Task: estimate the r²SCAN result for Hf4Zn2Al5 (space group P2/m).
Answer: electrons per atom (filled shells, Hf 5d) 3.4, band centre from the Fermi level (filled shells, Hf 5d) -2.04 eV, electrons per atom (filled shells, Zn 3d) 9.9, band centre from the Fermi level (filled shells, Zn 3d) -7.53 eV, electrons per atom (filled shells, Al 3p) 2.3 and band centre from the Fermi level (filled shells, Al 3p) -3.07 eV

Q: What does r²SCAN give for half-Heusler ErAuSn (space group F-43m) (temperature: 300 K)?
A: The lattice thermal conductivity is 7.5 W/(m K), the isotopically pure lattice thermal conductivity is 7.6 W/(m K), the lattice thermal conductivity in 100 nm grains is 4.2 W/(m K), the lattice thermal diffusivity is 4.5 mm²/s, the isochoric heat capacity is 1.66 MJ/(m³ K) and the heat capacity weighted anharmonic linewidth percent of frequency is 0.68.

Task: estimate the r2SCAN with HSE06 band edges result for F incorporated on the O sublattice (F_O) in RbOH·H2O (space group Cmc21) (at (0, 0.16, 0.49) on Wyckoff site 4a, growth optimized to form this defect).
Answer: formation energy with Fermi level in mid gap 0.35 eV

Task: estimate the r²SCAN result for Ba8In2Ga (space group C2/m).
Answer: elastic constant (C11) 24.4 GPa, elastic constant (C12) 9.5 GPa, elastic constant (C13) 7.9 GPa, elastic constant (C22) 31.6 GPa, elastic constant (C23) 9.1 GPa and elastic constant (C33) 24.7 GPa

Q: What does PET-OMAD-S (machine-learned potential) give for ordered W0.75Mo0.25N (space group Fmm2)?
A: The volume is 10.0 Å³/atom.

Task: estimate the MACE-MPA-0 (machine-learned potential) result for ordered In0.8Al0.2Sb0.4As0.6 (space group R3m).
Answer: elastic constant C44 17.27 GPa, Poisson's ratio (Hill average) 0.317, Vickers hardness (empirical estimate) 3.037 GPa, longitudinal speed of sound in a polycrystal 3.834 km/s, transverse speed of sound in a polycrystal 1.984 km/s and elastic Debye temperature 210.4 K

Task: estimate the r²SCAN result for Zr6N5 (space group C2/m).
Answer: bulk modulus 226 GPa

Q: What does r²SCAN give for the (11-20) surface of CrMo3C2N2 (space group P3m1) (t_film = 4.2 Å)?
A: The surface energy is 3.03 J/m2.

Q: What does r²SCAN give for CoRuAl2 (space group P4/mmm)?
A: The interband ε2 (3 eV) is 9.7 and the interband ε2 (5 eV) is 5.8.

Q: What does HSE06 with spin–orbit coupling give for GaN/Al0.75Ga0.25N on Al0.625Ga0.375N(0001) (remark: this method failed a lab check: barrier for holes)?
A: The hole barrier from the first layer into the second is 0.638 eV.

Q: What does r2SCAN+D4 give for MgCu2-type lanthanum dialuminide?
A: The elastic constant C33 is 150 GPa, the elastic constant C44 is 43.9 GPa and the elastic constant C66 is 43.9 GPa.

Task: estimate the r2SCAN with spin–orbit coupling result for CB electrons in Cu2GaBS4 (space group I-4).
Answer: Seebeck coefficient at 300 K (doping 1e+18 per cm³) -499 μV/K, Seebeck coefficient at 300 K (doping 1e+19 per cm³) -305 μV/K, Seebeck coefficient at 300 K (doping 1e+20 per cm³) -139 μV/K and Seebeck coefficient at 300 K (doping 1e+21 per cm³) -56 μV/K

Q: What does PBEsol give for SnPb3Ge8 (space group Cm)?
A: The volume is 27.8 Å³/atom.

Q: What does r²SCAN give for Ni14PdPt (space group Amm2)?
A: The field gradient Vzz (Pd) is -3.29 ×10²¹ V/m², the quadrupole coupling size (Pd) is 52.5 MHz and the highest NQR line (Pd) is 15.6 MHz.

Task: estimate the r2SCAN+rVV10 shifted to the HSE06 gap result for K4AuBr3 (space group Cmmm).
Answer: refractive index at 589 nm (along a) 1.82, refractive index at 589 nm (along b) 1.82 and refractive index at 589 nm (along c) 1.85

Task: estimate the r²SCAN result for V6PtIn (space group Pm-3).
Answer: plasma frequency 2.13 eV, rms Fermi velocity 1.60 ×10⁵ m/s and resistivity times mean free path 19.6 ×10⁻¹⁶ Ω m²

Task: estimate the SevenNet-l3i5 (machine-learned potential) result for Na4K2I5Cl (space group C2/m).
Answer: volume 36.6 Å³/atom

Task: estimate the r²SCAN result for Cu2HgGeTeS3 (space group Cm).
Answer: field gradient Vzz (Cu) 2.15 ×10²¹ V/m², field gradient's asymmetry (Cu) 0.34, quadrupole coupling size (Cu) 11.4 MHz, highest NQR line (Cu) 5.83 MHz and field gradient Vzz (Ge) -1.52 ×10²¹ V/m²

Task: estimate the r²SCAN result for Ga3BP4 (space group R3m) (remark: doubtful).
Answer: static dielectric constant 11.1

Task: estimate the r²SCAN result for lithium europium tetraphosphate (space group C2/c) (temperature: 300 K).
Answer: cubic forces at classical thermal displacements percent of harmonic 13, four phonon percent of heat carrying phonons scattering 14 and tunnelling percent of conductivity 12

Q: What does r²SCAN give for Mg2IrH7 (space group R-3m)?
A: The electron density of states mass is 1.5 m_e, the effective density of conduction states at 300 K is 4.6e+19 per cm³, the distance to the next conduction band is 1.87 eV, the hole mass is 2.1 m_e, the hole density of states mass is 6.9 m_e and the effective density of valence states at 300 K is 4.5e+20 per cm³.

Q: What does PBEsol give for Zr4PdNi (space group I422) (remark: without LO-TO splitting)?
A: The highest zone-center phonon frequency is 240 cm-1.

Task: estimate the PBEsol result for ordered Mg0.4Zn0.6O (space group Cm).
Answer: lowest optical phonon at the zone centre (negative if imaginary) 105.2 cm⁻¹, mean electronic relative permittivity 4.062 and long-wavelength refractive index (mean over directions) 2.015

Task: estimate the PET-OMat-S (machine-learned potential) result for VPdGa (space group P63/mmc) (remark: not the ground state).
Answer: lowest optical phonon at the zone centre (negative if imaginary) 54.84 cm⁻¹

Q: What does r²SCAN give for LaY2N3 (space group C2/m)?
A: The bulk over shear modulus is 1.52, the longitudinal sound speed is 6.79 km/s, the transverse sound speed is 4.02 km/s, the mean sound speed is 4.45 km/s, the Debye temperature is 526 K and the minimum lattice thermal conductivity is 1.3 W/(m K).

Task: estimate the HSE06 with spin–orbit coupling result for Ag2SiSe3 (space group Cmc21).
Answer: undoped conductivity over relaxation time (a, 900 K) 0.00049 ×10¹⁸ per Ω m s, undoped conductivity over relaxation time (b, 900 K) 0.00042 ×10¹⁸ per Ω m s and undoped conductivity over relaxation time (c, 900 K) 0.00070 ×10¹⁸ per Ω m s

Q: What does r²SCAN give for Cs2NaInBi2 (space group Ibam)?
A: The volume is 41.9 Å³/atom.

Q: What does r²SCAN give for La2NHTe (space group I-4m2) (at 300 K)?
A: The median speed (heat carriers along the best direction) is 1.5 km/s and the median lifetime (heat carriers along the best direction) is 11 ps.

Q: What does r2SCAN+rVV10 with HSE06 band edges give for a H interstitial (H_i) in Bi3SbTe6 (space group R-3m) (remark: further charges may be stable)?
A: The transition level above valence band (+1/-1) is 0.63 eV and the transition level below conduction band (+1/-1) is 0.09 eV.

Task: estimate the r2SCAN+rVV10 result for Dy(IO3)3·2H2O (space group P-1).
Answer: elastic constant (C24) 3.5 GPa, elastic constant (C25) 1.0 GPa, elastic constant (C26) 3.0 GPa, elastic constant (C34) -8.8 GPa, elastic constant (C35) 5.5 GPa and elastic constant (C36) -4.2 GPa

Task: estimate the r²SCAN result for a neutral Mg vacancy (V_Mg) in Sc2Mg3Cu2 (space group Cmmm) (Wyckoff position 2a at (0, 0, 0), Mg-rich limit).
Answer: unrelaxed formation energy 0.99 eV and change of net moment 0.0 μB

Q: What does r²SCAN give for ScMgPdSn (space group F-43m)?
A: The colour CIELAB (L*) is 68, the colour CIELAB (a*) is 12, the colour CIELAB (b*) is -6 and the colour CIELAB (C*) is 14.